DFT results

compound; symmetry; method; remark; result
tetragonal RbSn; I41/acd; DFT-HSE06; -; magnetic moment 0.00 μB/formula unit
monoclinic KPuV2O8; C2/m; r2SCAN+U; -; net moment 3.0 μB/formula unit
orthorhombic Cr5C4N; Amm2; DFT-r2SCAN; -; net magnetic moment per formula unit 0.00 μB
tetragonal Fe3B (triiron boride); P42/n; DFT-r2SCAN; -; magnetic moment 7.27 μB/formula unit
Cs2TlCoF6; Immm; r2SCAN+U; -; total spin moment per formula unit 0.00 μB
trigonal HfTiFe4; P-3m1; optB86b-vdW+SOC; doubtful; net moment 5.83 μB/formula unit
monoclinic LaVOS2; C2/m; DFT-r2SCAN; -; net magnetic moment 0.00 μB/formula unit
orthorhombic Fe5Ni; Cmmm; DFT-PBE; -; total magnetic moment 13.50 μB per formula unit
Mn2FeIr2CoAl2; P-4m2; DFT (LDA); another spin order may be lower; net magnetic moment 7.02 μB per formula unit
orthorhombic Ag2Ni2O5; Fmmm; r2SCAN+U; -; net moment per formula unit 0.00 μB
Li4CuAlSe4; P-42m; r2SCANh; -; total magnetic moment 0.00 μB per formula unit
tetragonal HfPo; P4/nmm; r2SCAN+D4; the magnetic order is undecided; total spin moment 0.07 μB per formula unit